DFT results

| Crystal | Space group | measured | Method | Remark | Result |
|---|---|---|---|---|---|
| SrV3O7 | Pmmn | - | r²SCAN+U | - | distance to the convex hull 10 meV per atom; theoretical density 3.92 g/cm3 |
| Tl$_2$HfI$_2$Cl$_4$ | C2/m | - | r²SCAN+rVV10 | - | distance to the convex hull 9 meV per atom; cohesive energy per atom 3.70 eV atom⁻¹; theoretical density 5.77 g/cm3; DFT+SOC formation energy -1.481 eV atom⁻¹ |
| SrLa$_2$F$_8$ | Cm | - | r²SCAN | - | distance to the convex hull 72 meV per atom; cohesive energy per atom 5.88 eV atom⁻¹; theoretical density 5.06 g/cm3 |
| La3AgSnSe7 | P63 | density 6.29 g/cm³ (hexagonal, single crystal, X-ray density) | r²SCAN+rVV10 | - | distance to the convex hull 0.0 meV per atom; cohesive energy per atom 4.83 eV atom⁻¹; theoretical density 6.24 g/cm3; DFT+SOC formation energy -1.640 eV atom⁻¹ |
| C$_{18}$H$_{20}$MnN$_4$O$_8$ | P$\bar{1}$ | - | r²SCAN+rVV10 | - | distance to the convex hull 185 meV per atom; cohesive energy per atom 4.94 eV atom⁻¹; theoretical density 1.70 g/cm3 |
| NiSnF$_6$ | R$\bar{3}$ | - | r²SCAN+U | - | distance to the convex hull 0.0 meV per atom; theoretical density 4.67 g/cm3; DFT+SOC formation energy -2.583 eV atom⁻¹ |
| Ba$_2$NiCl$_6$ | P2$_1$/c | - | r²SCAN+U+rVV10 | - | distance to the convex hull 11 meV per atom; theoretical density 3.83 g/cm3 |
| 3R-ZrCl$_2$ | - | - | r²SCAN+rVV10 | - | distance to the convex hull 0.0 meV per atom; cohesive energy per atom 4.91 eV atom⁻¹; theoretical density 4.19 g/cm3 |
| BaLaBiNiO$_6$ | P1 | - | r²SCAN+U | - | distance to the convex hull 33 meV per atom; theoretical density 7.67 g/cm3; DFT+SOC formation energy -2.202 eV atom⁻¹ |
| FrCeCdSe$_3$ | Cmcm | - | r²SCAN+rVV10 | - | distance to the convex hull 0.0 meV per atom; theoretical density 5.86 g/cm3; DFT+SOC formation energy -1.589 eV atom⁻¹ |
| CsKSiTe$_2$Se | C2/m | - | r²SCAN+rVV10 | - | distance to the convex hull 31 meV per atom; cohesive energy per atom 3.28 eV atom⁻¹; theoretical density 3.85 g/cm3; DFT+SOC formation energy -0.902 eV atom⁻¹ |
| MgCrO$_3$ | Pnma | - | r²SCAN+U | - | distance to the convex hull 118 meV per atom; theoretical density 4.45 g/cm3 |
| Fr2PbO3 | Cmcm | - | r²SCAN | - | distance to the convex hull 0.0 meV per atom; theoretical density 8.17 g/cm3; DFT+SOC formation energy -1.257 eV atom⁻¹ |
| TlBiSe$_2$ | R$\bar{3}$m | - | r²SCAN+rVV10 | - | distance to the convex hull 0.0 meV per atom; cohesive energy per atom 3.08 eV atom⁻¹; theoretical density 8.05 g/cm3; DFT+SOC formation energy -0.404 eV atom⁻¹ |
| NiCr$_2$Ti$_3$(PO$_4$)$_6$ | P1 | - | r²SCAN+U | - | distance to the convex hull 51 meV per atom; theoretical density 3.30 g/cm3 |
| rucklidgeite (PbBi$_2$Te$_4$) | R$\bar{3}$m | density 7.92 g/cm³ (trigonal), formation enthalpy -168.5 kJ/mol (298 K) | r²SCAN+rVV10 | - | distance to the convex hull 0.0 meV per atom; cohesive energy per atom 2.94 eV atom⁻¹; theoretical density 7.78 g/cm3; DFT+SOC formation energy -0.250 eV atom⁻¹ |
| C$_7$H$_{17}$Cl$_3$NOTa | P$\bar{1}$ | - | r²SCAN+rVV10 | - | distance to the convex hull 92 meV per atom; cohesive energy per atom 4.27 eV atom⁻¹; theoretical density 2.17 g/cm3; DFT+SOC formation energy -0.480 eV atom⁻¹ |
| YAcGeO$_5$ | C2/c | - | r²SCAN | - | distance to the convex hull 39 meV per atom; cohesive energy per atom 6.33 eV atom⁻¹; theoretical density 6.35 g/cm3; DFT+SOC formation energy -3.107 eV atom⁻¹ |
| BeGeAsP | I2$_1$2$_1$2$_1$ | - | r²SCAN | - | distance to the convex hull 8 meV per atom; cohesive energy per atom 3.77 eV atom⁻¹; theoretical density 4.19 g/cm3 |
| Lu$_2$W$_3$O$_{12}$ | C2/c | - | r²SCAN | - | distance to the convex hull 0.0 meV per atom; cohesive energy per atom 6.75 eV atom⁻¹; theoretical density 8.23 g/cm3; DFT+SOC formation energy -2.819 eV atom⁻¹ |
| Na$_3$Tl$_3$CaCl$_8$ | R$\bar{3}$m | - | r²SCAN+rVV10 | - | distance to the convex hull 36 meV per atom; cohesive energy per atom 3.42 eV atom⁻¹; theoretical density 3.99 g/cm3; DFT+SOC formation energy -1.841 eV atom⁻¹ |
| RbLaHgTe3 | Cmcm | - | r²SCAN+rVV10 | - | distance to the convex hull 0.0 meV per atom; cohesive energy per atom 3.45 eV atom⁻¹; theoretical density 6.05 g/cm3; DFT+SOC formation energy -1.239 eV atom⁻¹ |
| RbAuI2Br2 | P21/c | - | r²SCAN+rVV10 | - | distance to the convex hull 0.0 meV per atom; cohesive energy per atom 2.51 eV atom⁻¹; theoretical density 5.40 g/cm3; DFT+SOC formation energy -0.755 eV atom⁻¹ |
| Rb3PrNd2Te6 | C2/m | - | r²SCAN+rVV10 | 4f levels left out | distance to the convex hull 0.0 meV per atom; theoretical density 5.14 g/cm3; DFT+SOC formation energy -1.659 eV atom⁻¹ |
| Li$_3$Ce$_2$NpSe$_6$ | C2/m | - | r²SCAN | - | distance to the convex hull 1 meV per atom; cohesive energy per atom 4.55 eV atom⁻¹; theoretical density 5.55 g/cm3; DFT+SOC formation energy -1.852 eV atom⁻¹ |
| ZrSnF$_6$ | P2/c | ZrSnF6 (phase not stated): density 4.21 g/cm³ (298 K) | r²SCAN+rVV10 | - | distance to the convex hull 0.0 meV per atom; cohesive energy per atom 5.32 eV atom⁻¹; theoretical density 5.01 g/cm3; DFT+SOC formation energy -3.471 eV atom⁻¹ |
| C$_{12}$H$_{10}$BrCuN$_6$ | P$\bar{1}$ | - | r²SCAN+rVV10 | - | distance to the convex hull 255 meV per atom; cohesive energy per atom 4.98 eV atom⁻¹; theoretical density 2.06 g/cm3 |
| In$_6$PuO$_{12}$ | R$\bar{3}$ | - | r²SCAN+U | - | distance to the convex hull 67 meV per atom; theoretical density 7.68 g/cm3 |
| breathing pyrochlore LiInCr$_4$S$_8$ | - | - | r²SCAN | - | distance to the convex hull 0.0 meV per atom; cohesive energy per atom 4.07 eV atom⁻¹; theoretical density 3.68 g/cm3 |
| C$_{13}$H$_{16}$O$_4$S$_2$ | P2$_1$ | - | r²SCAN+rVV10 | - | distance to the convex hull 204 meV per atom; cohesive energy per atom 4.67 eV atom⁻¹; theoretical density 1.49 g/cm3 |
| Cs$_2$PbBrCl$_3$ | I4mm | - | r²SCAN+rVV10 | - | distance to the convex hull 22 meV per atom; cohesive energy per atom 3.32 eV atom⁻¹; theoretical density 3.98 g/cm3; DFT+SOC formation energy -1.835 eV atom⁻¹ |
| RbMgNpBr$_6$ | P$\bar{3}$1c | - | r²SCAN+rVV10 | - | distance to the convex hull 68 meV per atom; cohesive energy per atom 3.66 eV atom⁻¹; theoretical density 4.19 g/cm3; DFT+SOC formation energy -1.805 eV atom⁻¹ |